Calculated properties

We ran r²SCAN on MgMnB4 (Cmmm) and found that its fastest magnon speed is 58 km/s.